formula	symmetry	case	theory	remark	result
NbV3O10	P-4m2	-	r2SCAN+rVV10	-	DOS effective mass m_d* of the conduction band 4.2 mₑ; effective density of states in the conduction band at 300 K 2.1e+20 cm^-3; energy separation between the two lowest conduction bands 0.74 eV; effective mass of holes 2.4 mₑ; valence band DOS mass 2.4 mₑ; effective density of states at the valence band edge at 300 K 9.3e+19 cm^-3
CuV(PO4)2	P21/m, #11	-	DFT (r2SCAN)	-	DOS effective mass m_d* of the conduction band 6.5 mₑ; effective density of states in the conduction band at 300 K 4.2e+20 cm^-3; separation between the lowest conduction band and the next one of the same spin 0.00 eV; effective mass of holes 7.0 mₑ; valence band DOS mass 6.8 mₑ; effective density of states at the valence band edge at 300 K 4.5e+20 cm^-3
Nb8Ni3Ru	C2/m	-1% biaxial strain in the (001) plane	PET-OMAD-S (machine-learned potential)	without LO-TO splitting	maximum zone-center phonon frequency (no LO-TO splitting) 252 cm⁻¹
SnAu2F8	P-1, #2	-	DFT-LDA	doubtful	conduction-band effective mass 3.50 mₑ
Ba3MgSb2O9	P63/mmc	N on O's site, site 6h at 0.52 0.04 0.25	r2SCAN with HSE06 band edges	-	E(+/0) - E_VBM 0.63 eV; E_CBM - E(+/0) 4.19 eV; E(0/-) - E_VBM 2.13 eV; E_CBM - E(0/-) 2.69 eV
TiMo2	I4/mmm, #139	-	DFT (r2SCAN)	-	unscreened Drude plasma frequency ħω_p 6.18 eV; unscreened plasma energy (minimum over polarisation directions) 4.40 eV; lowest plasmon energy 11.05 eV; absorptance averaged over the solar spectrum in the opaque limit 36 %; daylight transmittance of a 10 nm film 14 %; spectral width of the hyperbolic regime 0.00 eV
Cu2HgGeSe3Te	Cm, #8	uniaxial strain ∥ [010]: +1.2%	DFT (PBEsol)	-	volume per atom 24.2 A^3/atom
a-Al2O3–largely disordered HfPt interface, interfacial oxygen 2 nm⁻²	-	-	r2SCAN with HSE06 band edges	a learned potential made the glass; doubtful	p-type Schottky barrier 4.652 eV
Sm5DyN6	C2/m, #12	-	DFT (r2SCAN)	-	DOS effective mass m_d* of the conduction band 0.45 mₑ; effective density of states in the conduction band at 300 K 7.6e+18 cm^-3; energy separation between the two lowest conduction bands 1.38 eV; effective mass of holes 0.45 mₑ; valence band DOS mass 1.2 mₑ; effective density of states at the valence band edge at 300 K 3.1e+19 cm^-3
cubic perovskite AgMgF3	-	-	DFT (r2SCAN)	-	Ag 4d orbital occupancy per atom 10; centroid of the occupied Ag 4d PDOS (E_VBM = 0) -0.40 eV; F 2p orbital occupancy per atom 5.8; centroid of the occupied F 2p PDOS (E_VBM = 0) -3.09 eV
AcSbS3	P21/m, #11	121Sb Mössbauer parameters	r2SCAN+rVV10	-	Sb isomer shift δ (vs. InSb) -2.27 mm/s; e²qQ for Sb 12.00 mm/s; electric field gradient V_zz at Sb -27.4 ×10²¹ V/m²; EFG asymmetry parameter η at the Sb site 0.07
AgGe2O2(AsO4)	C2/c, #15	-	DFT (r2SCAN)	-	mean Ag Bader volume 16.9 Å3; mean Ge Bader volume 7.9 Å3; mean As Bader volume 15.1 Å3; mean O Bader volume 14.3 Å3
YTiNO2	I212121, #24	-	r2SCAN+D3(BJ)	-	mean electronic dielectric constant ε_∞ 7.162; polarization-averaged long-wavelength refractive index 2.676
VCo5Pt6	Immm, #71	-	DFT (r2SCAN)	-	V 3d orbital occupancy per atom 3.8; centroid of the occupied V 3d PDOS (E_F = 0) -2.53 eV; Co 3d orbital occupancy per atom 7.6; centroid of the occupied Co 3d PDOS (E_F = 0) -2.71 eV; Pt 5d orbital occupancy per atom 9.0; centroid of the occupied Pt 5d PDOS (E_F = 0) -3.97 eV
Cu2Zn3	Fdd2, #43	-	DFT (r2SCAN)	-	L* 86; a* -1; CIELAB b* -2; C*_ab 2
Ba2Pd2As	C2/m	-	r2SCAN+rVV10	-	product of resistivity and electron mean free path along the least favourable axis 180 ×10⁻¹⁶ Ω m²
La4Ti5Te3O24	P1, #1	-	DFT (r2SCAN)	-	G 50 GPa; Young's modulus 131 GPa
1L SnSe/Ta2Se	-	-	r2SCAN+rVV10	-	W_ad (unrelaxed) 0.369 J/m²; interfacial spacing 3.24 Å; contact work function 3.77 eV; vacuum level change (sheet-covered minus bare surface) 0.121 eV
Sr3Pd7Al2	R-3m, #166	-	DFT (r2SCAN)	-	incompressibility 91 GPa
RbPbTaO4	P21/m, #11	-	DFT (r2SCAN)	-	hole band mass in a direction inclined at 5° to [100] 1.8 mₑ; hole eff. mass (5° from ab-plane normal) 10 mₑ; hole effective mass along [010] 12 mₑ
Fe5Co3	Im-3m, #229	j: 0.5, double counting: fixed, bands: r2scan, kelvin: 600	r2SCAN+DMFT at 600 K with J = 0.5 eV and a fixed double counting, paramagnetic, with an assumed rate for phonons	-	DMFT-calculated dc resistivity in the PM phase at 600 K 33.8 μΩ-cm; paramagnetic DMFT Seebeck coefficient at 600 K 0.0 μV/K
SiBiSe3	P-31m, #162	-	HSE06+D3	-	volume per atom 28.0 A^3/atom
Mn4FeAl5	P4/mmm, #123	-	DFT (r2SCAN)	-	formation energy per atom -0.30 eV atom⁻¹
C14H15BrN2O2	C2	-	r2SCAN+rVV10	-	average partial charge on carbon by Bader partitioning 0.27 e; average partial charge on hydrogen by Bader partitioning 0.08 e; average partial charge on oxygen by Bader partitioning -1.23 e; average partial charge on nitrogen by Bader partitioning -1.30 e; average partial charge on bromine by Bader partitioning -0.04 e